Calculated properties

r²SCAN with HSE06 band edges gives Si on Al's site in CuAlTeS [Cc] a donor level (1+/0) above E<sub>v</sub> of 1.56 eV, a donor level (1+/0) below E<sub>c</sub> of 0.92 eV, an acceptor level (0/1-) above E<sub>v</sub> of 1.57 eV and an acceptor level (0/1-) below E<sub>c</sub> of 0.91 eV.
r²SCAN with HSE06 band edges gives an I-for-Se substitution in ternary skutterudite Rh<sub>2</sub>Ge<sub>3</sub>Se<sub>3</sub> [R-3] (Wyckoff position 18f (0.02, 0.19, 0.33)) a donor level (1+/0) above E<sub>v</sub> of 0.93 eV and a donor level (1+/0) below E<sub>c</sub> of 0.04 eV.
r²SCAN with HSE06 band edges predicts that a Cr-for-Zn substitution in cubic Be3 Te4 Zn1 [P-43m] has a donor level (1+/0) above E<sub>v</sub> of 0.32 eV, a donor level (1+/0) below E<sub>c</sub> of 2.39 eV, an acceptor level (0/1-) above E<sub>v</sub> of 1.37 eV and an acceptor level (0/1-) below E<sub>c</sub> of 1.34 eV.
r²SCAN with HSE06 band edges predicts that a Cs antisite on the Ba site in Dion–Jacobson CsBa<sub>2</sub>Ta<sub>3</sub>O<sub>10</sub> (remark: further charges may be stable) has an acceptor level (0/1-) above E<sub>v</sub> of 0.71 eV and an acceptor level (0/1-) below E<sub>c</sub> of 2.67 eV.
HSE06 predicts that a defect pair of a Hf-for-Al substitution and a F-for-O substitution in α-Al<sub>2</sub>O<sub>3</sub> has a double acceptor level (1-/2-) above E<sub>v</sub> of 7.21 eV and a double acceptor level (1-/2-) below E<sub>c</sub> of 0.90 eV.
DD-RSH-CAM predicts that an In-for-Cd substitution in tetragonal Cd1 Te2 Zn1 [P-4m2] has a transition level (1+/1-) above E<sub>v</sub> of 2.03 eV and a transition level (1+/1-) below E<sub>c</sub> of 0.22 eV.
HSE06 gives a Mg-for-Cu substitution in orthorhombic Cu1 Pd1 S3 Sb1 [P2<sub>1</sub>2<sub>1</sub>2<sub>1</sub>] (remark: further charges may be stable) a donor level (1+/0) above E<sub>v</sub> of 1.33 eV and a donor level (1+/0) below E<sub>c</sub> of 0.02 eV.
HSE06 predicts that a missing Al atom in CuAu-ordered InAlAs<sub>2</sub> [P-4m2] has a transition level (3+/1+) above E<sub>v</sub> of 0.11 eV, a transition level (3+/1+) below E<sub>c</sub> of 1.42 eV, a transition level (1+/2-) above E<sub>v</sub> of 0.88 eV, a transition level (1+/2-) below E<sub>c</sub> of 0.65 eV, a triple acceptor level (2-/3-) above E<sub>v</sub> of 1.01 eV and a triple acceptor level (2-/3-) below E<sub>c</sub> of 0.52 eV.